Computed values

| Crystal | Space group | Method | Result |
|---|---|---|---|
| Cd2ZnSe3 | Imm2 | r2SCAN+rVV10 | elastic tensor component C44 26.6 GPa; elastic tensor component C55 26.1 GPa; elastic tensor component C66 10.2 GPa |
| Ba4Bi3InO12 | Im-3m | DFT-r2SCAN | elastic tensor component C11 246 GPa; elastic tensor component C12 63.0 GPa; elastic tensor component C44 63.5 GPa |
| Rb2Hg3Sn2S8 | P21/c | r2SCAN+rVV10 | elastic tensor component C11 43.9 GPa; elastic tensor component C12 17.4 GPa; elastic tensor component C13 11.6 GPa; elastic tensor component C22 33.9 GPa; elastic tensor component C23 9.7 GPa; elastic tensor component C33 30.5 GPa |
| Ba11Cd6Sb12 | C2/m | r2SCAN+rVV10 | elastic tensor component C44 22.8 GPa; elastic tensor component C55 19.8 GPa; elastic tensor component C66 26.1 GPa; elastic tensor component C15 3.7 GPa; elastic tensor component C25 0.5 GPa; elastic tensor component C35 -1.7 GPa |
| Ni4ZnAl | C2/m | DFT-r2SCAN | elastic tensor component C44 112 GPa; elastic tensor component C55 69.4 GPa; elastic tensor component C66 59.5 GPa; elastic tensor component C15 -29.7 GPa; elastic tensor component C25 -22.4 GPa; elastic tensor component C35 55.2 GPa |
| Na2CdBr4 | Cmmm | r2SCAN+rVV10 | elastic tensor component C11 26.6 GPa; elastic tensor component C12 8.5 GPa; elastic tensor component C13 13.3 GPa; elastic tensor component C22 35.5 GPa; elastic tensor component C23 9.4 GPa; elastic tensor component C33 43.5 GPa |
| Sc2Ru2C3 | C2/m | DFT-r2SCAN | elastic tensor component C11 268 GPa; elastic tensor component C12 137 GPa; elastic tensor component C13 152 GPa; elastic tensor component C22 263 GPa; elastic tensor component C23 79.2 GPa; elastic tensor component C33 399 GPa |
| NaCrSi2O6 | C2/c | r2SCAN+U | elastic tensor component C46 -0.3 GPa |
| Hf2ZrCo4Si4 | Immm | DFT-r2SCAN | elastic tensor component C11 310 GPa; elastic tensor component C12 135 GPa; elastic tensor component C13 98.7 GPa; elastic tensor component C22 332 GPa; elastic tensor component C23 98.4 GPa; elastic tensor component C33 376 GPa |
| ZnInVF6 | C2 | r2SCAN+U | elastic tensor component C11 75.7 GPa; elastic tensor component C12 46.1 GPa; elastic tensor component C13 25.3 GPa; elastic tensor component C22 75.5 GPa; elastic tensor component C23 25.2 GPa; elastic tensor component C33 36.6 GPa |
| SrLaMnSbO6 | Pc | r2SCAN+U and HSE06 | elastic tensor component C11 236 GPa; elastic tensor component C12 102 GPa; elastic tensor component C13 112 GPa; elastic tensor component C22 204 GPa; elastic tensor component C23 99.9 GPa; elastic tensor component C33 221 GPa |
| Hf2ZrNi2Rh2As4 | Pm | DFT-r2SCAN | elastic tensor component C11 219 GPa; elastic tensor component C12 113 GPa; elastic tensor component C13 115 GPa; elastic tensor component C22 225 GPa; elastic tensor component C23 128 GPa; elastic tensor component C33 240 GPa |
| CoRhPd | Cmcm | DFT-r2SCAN | elastic tensor component C44 99.3 GPa; elastic tensor component C55 103 GPa; elastic tensor component C66 55.9 GPa |
| Ti10Ge3As3 | P-62m | DFT-r2SCAN | elastic tensor component C11 240 GPa; elastic tensor component C12 133 GPa; elastic tensor component C13 52.5 GPa; elastic tensor component C33 286 GPa; elastic tensor component C44 54.9 GPa |
| V2Mo | C2/m | DFT-r2SCAN | elastic tensor component C44 36.4 GPa; elastic tensor component C55 66.0 GPa; elastic tensor component C66 32.5 GPa; elastic tensor component C15 28.4 GPa; elastic tensor component C25 2.3 GPa; elastic tensor component C35 -21.8 GPa |
| CaPt4Ge2 | P42/mnm | DFT-r2SCAN | elastic tensor component C11 205 GPa; elastic tensor component C12 145 GPa; elastic tensor component C13 143 GPa; elastic tensor component C33 237 GPa; elastic tensor component C44 47.6 GPa; elastic tensor component C66 64.8 GPa |
| Rb8Fe2O7 | P21/c | r2SCAN+U | elastic tensor component C46 -2.6 GPa |
| PtSn5Se4 | I4/mmm | r2SCAN+rVV10 | elastic tensor component C11 96.5 GPa; elastic tensor component C12 69.3 GPa; elastic tensor component C13 29.4 GPa; elastic tensor component C33 111 GPa; elastic tensor component C44 14.3 GPa; elastic tensor component C66 61.7 GPa |
| Ac2(CN2)S2 | C2/m | DFT-r2SCAN | elastic tensor component C46 0.2 GPa |
| Ni3Zn2Sb | P-3m1 | DFT-r2SCAN | elastic tensor component C11 235 GPa; elastic tensor component C12 126 GPa; elastic tensor component C13 104 GPa; elastic tensor component C33 244 GPa; elastic tensor component C44 32.9 GPa; elastic tensor component C14 30.1 GPa |
| SnO | Pca21 | r2SCAN+rVV10 | elastic tensor component C11 55.8 GPa; elastic tensor component C12 4.5 GPa; elastic tensor component C13 2.6 GPa; elastic tensor component C22 31.9 GPa; elastic tensor component C23 14.1 GPa; elastic tensor component C33 50.4 GPa |
| Ba5PdAg2 | C2/c | DFT-r2SCAN | elastic tensor component C44 11.3 GPa; elastic tensor component C55 7.5 GPa; elastic tensor component C66 3.9 GPa; elastic tensor component C15 -0.5 GPa; elastic tensor component C25 -0.9 GPa; elastic tensor component C35 -0.5 GPa |
| GaSe (gallium selenide) | C2/m | r2SCAN+rVV10 | elastic tensor component C44 15.9 GPa; elastic tensor component C55 16.6 GPa; elastic tensor component C66 20.0 GPa; elastic tensor component C15 9.2 GPa; elastic tensor component C25 8.3 GPa; elastic tensor component C35 15.9 GPa |
| ScMnGa | Imma | DFT-r2SCAN | elastic tensor component C11 158 GPa; elastic tensor component C12 37.1 GPa; elastic tensor component C13 46.1 GPa; elastic tensor component C22 167 GPa; elastic tensor component C23 44.3 GPa; elastic tensor component C33 165 GPa |